DFT results

formula & symmetry & functional & mean phonon frequency (Li) [cm-1] & mean phonon frequency (Ag) [cm-1] & mean phonon frequency (Ba) [cm-1] & mean phonon frequency (Ge) [cm-1] & mean phonon frequency (S) [cm-1] \\
\hline
LiBaAgGeS4 & I-4 & r²SCAN & 289 & 64 & 84 & 213 & 229 \\